In7NP6 in I-4m2 was studied in LDA, where its cell volume equals 651.7 Å³ and its number of atoms in the cell equals 28.

Ba3CdF8 in Pm-3m was studied in LDA, where its cell volume (Z = 1) equals 203.7 Å³ and its volume per atom equals 16.97 Å³.

ZrNbW2N2 in Amm2 was studied in MACE-MPA-0 (machine-learned potential), where its cell volume equals 164.5 Å³, its number of formula units Z equals 2 and its volume per atom equals 13.71 Å³.

ordered Hf0.25Ti0.75O2 in C2/m was studied in GFN1-xTB (tight binding), where its cell volume equals 232.7 Å³ and its number of atoms in the cell equals 24.

Within PET-MAD-S 1.6 (machine-learned potential), Y2Al3N5 in Immm is found to have a cell volume (Z = 2) of 222.6 Å³.

Within PET-OMat-S (machine-learned potential), K2AgCoH6 in P-3m1 is found to have a cell volume (Z = 1) of 144.8 Å³.

Within HSE06, Sr3Ca3HfO8 in C2/m is found to have a cell volume of 479.1 Å³ and a number of formula units Z of 2.

SrPt3In2 in P6/mmm was studied in PET-MAD-S 1.6 (machine-learned potential), where its cell volume equals 126.1 Å³, its number of atoms in the cell equals 6 and its volume per atom equals 21.01 Å³.

Within r²SCAN+rVV10, NiN6H12O4 in C2/m is found to have a cell volume (46 atoms) of 359.9 Å³.

ScSbSeTe2 in R3m was studied in PBE+D3(BJ), where its cell volume (hexagonal axes) equals 416.1 Å³ and its number of formula units Z equals 3.

Within r²SCAN+rVV10, Ba2Mg(O2)3 in C2/c is found to have a cell volume of 504.4 Å³ and a number of formula units Z of 4.

Pt4Co4Si3Ge in Pm was studied in r2SCAN, where its cell volume equals 154.8 Å³ and its number of formula units Z equals 1.

Pt4Zn3Ga3 in P2/m was studied in PET-OMAD-S (machine-learned potential), where its cell volume equals 159.9 Å³ and its number of formula units Z equals 1.

Within r2SCAN, Ga2Al2NSb3 in C2 is found to have a cell volume (Z = 2) of 369.7 Å³ and a volume per atom of 23.11 Å³.

GeS in Fm-3m was studied in rVV10, where its cell volume equals 167.0 Å³ and its number of atoms in the cell equals 8.

BeZn2Se3 in Immm was studied in PBEsol, where its cell volume (Z = 2) equals 204.9 Å³ and its volume per atom equals 17.08 Å³.

Within PBE, LaGa2 in P6/mmm is found to have a cell volume of 72.91 Å³ and a number of formula units Z of 1.

Mg3NiPt2Sn3 in I-4m2 was studied in r2SCAN, where its cell volume equals 361.4 Å³ and its number of atoms in the cell equals 18.

D022 NbAl3 was studied in PET-MAD-S 1.6 (machine-learned potential), where its cell volume equals 126.1 Å³ and its number of formula units Z equals 2.

Within HSE06, BiGa(BO3)2 in C2 is found to have a cell volume of 292.0 Å³ and a number of atoms in the cell of 20.

LuNi2B2C in I4/mmm was studied in vdW-DF-cx, where its cell volume equals 124.4 Å³, its number of atoms in the cell equals 12 and its volume per atom equals 10.37 Å³.

TaMn3 in P3m1 was studied in r2SCAN, where its cell volume equals 168.4 Å³ and its number of formula units Z equals 3.

MgZr3N in Pmmm was studied in r2SCAN, where its cell volume equals 95.66 Å³ and its number of formula units Z equals 1.

CsRbO2Cl in Cm was studied in r2SCAN, where its cell volume equals 293.5 Å³ and its number of formula units Z equals 2.

Be2SiS4 in P-42m was studied in r²SCAN+rVV10, where its cell volume (21 atoms) equals 366.0 Å³.

BiSeCl in Pnma was studied in PBE+D3(BJ), where its cell volume (12 atoms) equals 328.6 Å³.

Within r2SCAN, Y2Ga2AlSi in P-6m2 is found to have a cell volume (Z = 1) of 122.8 Å³.

Within r²SCAN+U+rVV10, La2MgNiO6 in C2/m is found to have a cell volume of 225.6 Å³, a number of atoms in the cell of 20 and a volume per atom of 11.28 Å³.

In5PAs4 in R3m was studied in HSE06, where its cell volume (hexagonal axes) equals 837.3 Å³ and its number of formula units Z equals 3.

MgAlVS4 in Imma was studied in r2SCAN, where its cell volume (28 atoms) equals 534.2 Å³ and its volume per atom equals 19.08 Å³.

Within r²SCAN+rVV10, Tl3SmY2Se6 in C2/m is found to have a cell volume of 693.4 Å³ and a number of atoms in the cell of 24.

RbSnInBr4Cl2 in C2 was studied in HSE06, where its cell volume (18 atoms) equals 686.6 Å³.